{"formula": "orthorhombic thallous tungstate", "sg": "Pnma", "xc": "r²SCAN", "cell volume V [Å³]": 570.4, "number of formula units Z": 4, "volume per atom [Å³]": 20.37}